Computed values

Within r2SCAN meta-GGA, ZrW2N4 (space group Pbcn) is found to have a unit-cell volume (Z = 4) of 318.1 Å³.

ordered GaTe₀.₅S₀.₅ (space group P6₃mc) was studied in vdW-DF3-opt1, where its unit-cell volume (8 atoms) equals 205.8 Å³.

InSbO₂S₂ (space group Cmmm) was studied in MACE-MPA-0 (machine-learned potential), where its unit-cell volume equals 222.3 Å³ and its number of atoms in the cell equals 12.

Within DFT-LDA, SnO (space group Pmn2₁) (remark: doubtful: it relaxed to a cell whose proportions differ from the given one's by over 8%) is found to have a unit-cell volume (4 atoms) of 67.48 Å³.

Within r2SCAN meta-GGA, Mg3Pt3SnGe2 (space group I-4m2) is found to have a unit-cell volume of 344.7 Å³ and a number of atoms in the cell of 18.

Within r2SCAN meta-GGA, Ca₄Nd₂Pb₂CO (space group P4/mmm) is found to have a unit-cell volume (Z = 1) of 246.5 Å³.

Within DFT (PBEsol), PdAsS (space group P2₁3) is found to have a unit-cell volume of 208.1 Å³, a number of formula units Z of 4 and a volume per atom of 17.34 Å³.

Ti₂TaVGe₂ (space group P-4m2) was studied in PET-MAD-S 1.6 (machine-learned potential), where its unit-cell volume equals 96.03 Å³ and its number of formula units Z equals 1.

Within r²SCAN+rVV10, CuIn₂Se₄ (space group Fd-3m) is found to have a unit-cell volume of 1326 Å³, a number of atoms in the cell of 56 and a volume per atom of 23.67 Å³.

Hg2AsF3 (space group R-3m) was studied in r²SCAN+rVV10, where its unit-cell volume (hexagonal axes) equals 812.2 Å³ and its number of formula units Z equals 6.

Within DFT (PBEsol), TiVTa₆ (space group P4/mmm) is found to have a unit-cell volume of 135.6 Å³, a number of formula units Z of 1 and a volume per atom of 16.95 Å³.

Within r²SCAN+rVV10, KF·2H2O (space group Pmc21) is found to have a unit-cell volume (16 atoms) of 178.9 Å³.

Within rVV10, C₄Te₆ (space group P2₁/c) is found to have a unit-cell volume (20 atoms) of 550.0 Å³ and a volume per atom of 27.50 Å³.

Within r2SCAN meta-GGA, V5Mn4Sn (space group P4/mmm) is found to have a unit-cell volume (10 atoms) of 145.3 Å³.

Within DFT-LDA, auricupride (AuCu₃) is found to have a unit-cell volume of 49.61 Å³, a number of atoms in the cell of 4 and a volume per atom of 12.40 Å³.

Within optB86b-vdW, Ca2Th2N3 (space group R-3m) is found to have a unit-cell volume (hexagonal axes) of 413.3 Å³, a number of formula units Z of 3 and a volume per atom of 19.68 Å³.

Within r²SCAN+rVV10, Li₂CeYTe₄ (space group P2/m) is found to have a unit-cell volume (Z = 1) of 236.8 Å³.

RuPtAgGa (space group F-43m) was studied in DFT (PBEsol), where its unit-cell volume equals 234.7 Å³ and its number of atoms in the cell equals 16.

NbGaBr6 (space group R-3) was studied in r2SCAN meta-GGA, where its unit-cell volume (hexagonal axes, Z = 3) equals 759.6 Å³ and its volume per atom equals 31.65 Å³.

NbW₄RuC₆ (space group P-6m2) was studied in PET-OMat-S (machine-learned potential), where its unit-cell volume equals 127.5 Å³ and its number of formula units Z equals 1.

Within DFT-LDA, MgZnSn (space group P6₃mc) is found to have a unit-cell volume of 123.3 Å³ and a number of formula units Z of 2.

Within r²SCAN-L, MnRhPtSn (space group F-43m) is found to have a unit-cell volume of 257.9 Å³ and a number of atoms in the cell of 16.

ScPd₃B (space group Pm-3m) was studied in PBEsol+U, where its unit-cell volume equals 72.72 Å³ and its number of formula units Z equals 1.

Within DFT (PBEsol), Sc₄HfZrCo₆ (space group I4/mmm) is found to have a unit-cell volume of 358.3 Å³, a number of atoms in the cell of 24 and a volume per atom of 14.93 Å³.

Within DFT (PBE), rock-salt BaS (space group Fm-3m) is found to have a unit-cell volume (Z = 4) of 267.7 Å³ and a volume per atom of 33.46 Å³.

Within rev-vdW-DF2, EuTiO₃ (space group Pm-3m) is found to have a unit-cell volume (5 atoms) of 59.40 Å³ and a volume per atom of 11.88 Å³.

SrCaTa₂O₆ (space group Amm2) was studied in DFT (PBE), where its unit-cell volume (20 atoms) equals 249.9 Å³.

As (space group Pm-3m) was studied in DFT (PBE), where its unit-cell volume equals 20.37 Å³ and its number of atoms in the cell equals 1.

BaSrRhSi (space group R3m) was studied in PET-OMat-S (machine-learned potential), where its unit-cell volume (hexagonal axes) equals 404.0 Å³, its number of atoms in the cell equals 12 and its volume per atom equals 33.67 Å³.

Within r2SCAN meta-GGA, Ca₃Mn₂Ir₂O₁₂ (space group P1) is found to have a unit-cell volume (Z = 1) of 211.3 Å³ and a volume per atom of 11.12 Å³.

Lu₄In₂O₉ (space group Pmm2) was studied in HSE06 hybrid DFT, where its unit-cell volume (Z = 1) equals 208.8 Å³ and its volume per atom equals 13.92 Å³.

Within r²SCAN+rVV10, Rb₂ZnAsH (space group P2₁/m) is found to have a unit-cell volume of 277.4 Å³ and a number of formula units Z of 2.